tetragonal SrPd2Ga2 [#129], (201) slab
functional: r2SCAN meta-GGA
E_vac − E_F: 3.41 eV